{"formula": "Ge3O4", "sg": "P42/mbc", "case": "(110) face, outermost layer Ge, subsurface O, from the bulk band edges", "xc": "r2SCAN meta-GGA", "surface ionization energy [eV]": 4.90}
{"formula": "CH3CoNa3O7P2", "sg": "P21/m", "case": "(001) surface, ending in 2 Na over O, from the bulk band edges", "xc": "r2SCAN+rVV10", "surface ionization energy [eV]": 2.27}
{"formula": "RbBr2Cl", "sg": "Cm", "case": "(010) surface, 7.7 Å film", "xc": "mTASK", "surface ionization energy [eV]": 6.24}
{"formula": "Ag2TeO3", "sg": "P21/c", "case": "(011) face, outermost layer O, subsurface Te, from the bulk band edges", "xc": "r2SCAN meta-GGA", "surface ionization energy [eV]": 5.06}
{"formula": "CuInSeS", "sg": "I212121", "case": "(011) face, outermost layer Se, subsurface In, from the bulk band edges", "xc": "r2SCAN meta-GGA", "surface ionization energy [eV]": 5.09}
{"formula": "Cu2NiMn3O8", "sg": "R-3m", "case": "(01-12) face, outermost layer Cu, subsurface Mn2O4, from the bulk band edges", "xc": "HSE06 hybrid DFT", "surface ionization energy [eV]": 4.98}
{"formula": "Cs2AgCl", "sg": "Cmcm", "case": "(001) face, 4.9 Å slab", "xc": "AM05", "surface ionization energy [eV]": 1.85}
{"formula": "YMoN3", "sg": "C2/c", "case": "(010) surface, ending in 2 N over Y, from the bulk band edges", "xc": "HSE06 hybrid DFT", "surface ionization energy [eV]": 6.67}
{"formula": "CaYBiSe4", "sg": "Pnma", "case": "(001) surface", "xc": "r2SCAN+rVV10", "surface ionization energy [eV]": 5.79}
{"formula": "Mg5SeS4", "sg": "I4/mmm", "case": "(112) face, outermost layer a half layer of MgSe, subsurface MgS, from the bulk band edges", "xc": "r2SCAN meta-GGA", "surface ionization energy [eV]": 5.56}
{"formula": "Pr2SiO4(CN2)", "sg": "P-1", "case": "(001) face, outermost layer ON, subsurface Pr, from the bulk band edges", "xc": "r2SCAN meta-GGA", "remark": "4f levels left out", "surface ionization energy [eV]": 5.54}
{"formula": "K2LiAlP2", "sg": "Ibam", "case": "(011) face, outermost layer P, subsurface K, from the bulk band edges", "xc": "HSE06 hybrid DFT", "surface ionization energy [eV]": 4.15}